1. niggliite (SnPt): r²SCAN+rVV10 unit cell volume 80.44 Å³, number of atoms in the cell 4, volume per atom 20.11 Å³
2. Rb$_{2}$Cs (No. 139): DFT-r2SCAN cell volume 622.9 Å³, number of atoms in the cell 6
3. V$_{10}$SrO$_{15}$ (No. 64): r²SCAN+U cell volume (104 atoms) 1112 Å³, volume per atom 10.69 Å³
4. ZnLa2C2 (I4/mmm): DFT-PBEsol volume of the conventional unit cell (Z = 2) 189.9 Å³, volume per atom 18.99 Å³
5. Ru5Rh (P-62m): DFT-HSE06 volume of the unit cell 79.33 Å³, number of formula units Z 1, volume per atom 13.22 Å³
6. Cu$_{3}$Na$_{4}$KF$_{12}$ (No. 204): DFT-r2SCAN unit cell volume (Z = 2) 517.2 Å³
7. NbHfN$_{2}$ (No. 164): LAK cell volume (8 atoms) 92.08 Å³, volume per atom 11.51 Å³
8. W$_{3}$Ni$_{4}$FeO$_{16}$ (No. 5): PBE+U volume of the conventional unit cell 525.6 Å³, number of formula units Z 2, volume per atom 10.95 Å³
9. VCdO$_{3}$ (No. 2): HSE06+D3(BJ) unit-cell volume (10 atoms) 136.7 Å³
10. PbMn$_{2}$Sb$_{3}$O$_{8}$ (No. 40): PBE+U unit cell volume 949.2 Å³, number of formula units Z 4
11. Ca2HfRuO6 (C2/m): MACE-MPA-0 (machine-learned potential) volume of the unit cell (Z = 2) 250.1 Å³
12. TlKI$_{2}$ (No. 160): DFT-HSE06 unit cell volume (hexagonal axes, 12 atoms) 548.0 Å³
13. Al$_{2}$Sc$_{5}$As$_{7}$ (No. 12): DFT-r2SCAN cell volume V (Z = 2) 561.2 Å³
14. BiAgSr (No. 194): DFT-PBEsol unit cell volume 174.2 Å³, number of formula units Z 2
15. cubic antiperovskite Sr$_{3}$GeO: r²SCAN+rVV10 unit cell volume 126.6 Å³, number of formula units Z 1, volume per atom 25.33 Å³
16. Ba2HFBr2 (P-4m2): DFT-r2SCAN cell volume V (Z = 1) 152.6 Å³
17. Ni$_{6}$CoMn (No. 123): MACE-MPA-0 (machine-learned potential) unit cell volume (8 atoms) 89.79 Å³
18. MgCuAg$_{2}$ (No. 25): HSE03 cell volume V 66.56 Å³, number of atoms in the cell 4, volume per atom 16.64 Å³
19. Ba6Lu2Ti4O17 (P63/mmc): r²SCAN+U conventional cell volume 891.5 Å³, number of atoms in the cell 58, volume per atom 15.37 Å³
20. Ti$_{3}$HfSi$_{4}$ (No. 47): WC cell volume 120.3 Å³, number of formula units Z 1
21. LiMnSbSe4 (I-4): DFT-r2SCAN cell volume 375.9 Å³, number of formula units Z 2
22. Si2C3 (R3m): GFN1-xTB (tight binding) (remark: doubtful: it relaxed to a cell whose proportions differ from the given one's by over 8%) unit cell volume (hexagonal axes) 312.4 Å³, number of formula units Z 6, volume per atom 10.41 Å³
23. ZnMgRb$_{2}$F$_{6}$ (No. 123): DFT-r2SCAN unit-cell volume 136.2 Å³, number of formula units Z 1
24. Ir$_{5}$TaBaB$_{2}$ (No. 123): DFT-PBE unit cell volume (Z = 1) 150.7 Å³
25. AlB2-type MnB$_{2}$ (No. 191): DFT-r2SCAN (remark: not the ground state) unit cell volume (3 atoms) 23.79 Å³, volume per atom 7.929 Å³
26. GaClF2 (P4212): HSE06+D3 volume of the conventional unit cell 140.6 Å³, number of formula units Z 2
27. ZnNaCs$_{2}$F$_{6}$ (No. 225): DFT-PBEsol cell volume 654.2 Å³, number of atoms in the cell 40
28. Pb2Nb2O3(SeO3)4 (C2/c): RPBE conventional cell volume (Z = 4) 1638 Å³
29. Mo$_{9}$Ti$_{2}$Hf (No. 71): DFT-HSE06 unit cell volume 379.7 Å³, number of formula units Z 2
30. TiTaNbC3 (P-3m1): BLYP volume of the unit cell (Z = 2) 136.1 Å³
31. Sc3CoSn3Ge2 (P-62m): DFT-HSE06 unit cell volume 175.7 Å³, number of formula units Z 1
32. GaRe$_{2}$C (No. 194): DFT-PBEsol unit cell volume 98.62 Å³, number of formula units Z 2